Calculated properties

r2SCAN+DMFT at 600 K with no U on the anions predicts that α-Sr2VO4 in I4/mmm has a ∫σ_DMFT(ω)dω/∫σ_band(ω)dω for ħω below 0.5 eV of 67 % and a T_vis of a 10 nm film from DMFT of 91.6 %.

r2SCAN+DMFT at 600 K with no U on the anions predicts that Ti2VO4 (titanium vanadium oxide) in Fdd2 (remark: as a metal, which may be false) has a ∫σ_DMFT(ω)dω/∫σ_band(ω)dω for ħω below 0.5 eV of 74 %, a daylight transmittance of a 10 nm film of the metal from dynamical mean-field theory of 70 %, a solar absorptance α_s of the smooth metallic surface (DMFT) of 58 %, an absorption coefficient at a wavelength of 633 nm from dynamical mean-field theory of 34.9 per μm, a reflectance at a wavelength of 633 nm from dynamical mean-field theory of 38 % and a paramagnetic-phase gap from DMFT optics of 0.0 eV.